r2SCAN meta-GGA run on trigonal Fe3Co5Pd2 [P3m1] finished: unit cell volume (Z = 1) = 121.6 Å³
PBE+D3 run on tetragonal TlInSe2 [I4/mcm] finished: unit cell volume (Z = 4) = 443.4 Å³
r2SCAN meta-GGA run on rhombohedral Fe3Co4Zn [R-3m] finished: unit cell volume (hexagonal axes, Z = 3) = 272.4 Å³, volume per atom = 11.35 Å³
SevenNet-0 (machine-learned potential) run on trigonal Mg6Ir2Ag [P-3m1] finished: unit cell volume = 156.2 Å³, number of formula units Z = 1
MACE-MPA-0 (machine-learned potential) run on hexagonal LuSe [P63/mmc] finished: unit cell volume = 183.7 Å³, number of formula units Z = 4, volume per atom = 22.96 Å³
r2SCAN meta-GGA run on SrTiO3 [R3m] finished: unit cell volume (hexagonal axes, 15 atoms) = 179.6 Å³, volume per atom = 11.97 Å³
PBE+U run on orthorhombic Gd2S2Se [Pnma] finished: unit cell volume = 474.8 Å³, number of atoms in the cell = 20
r2SCAN meta-GGA run on tetragonal CrFe [P4/nmm] finished: unit cell volume (4 atoms) = 49.44 Å³
GGA-PBEsol run on monoclinic MgCd3S2Se2 [Cm] finished: unit cell volume = 414.2 Å³, number of atoms in the cell = 16
HSEsol run on Ge3SnSeTe3 [P4/mmm] finished: unit cell volume = 209.3 Å³, number of formula units Z = 1
r²SCAN+rVV10 run on rhombohedral LiSrSc2Zn6 [R3m] finished: unit cell volume (hexagonal axes) = 573.3 Å³, number of atoms in the cell = 30
GGA-PBE run on cubic EuZn [Pm-3m] finished: unit cell volume = 52.16 Å³, number of formula units Z = 1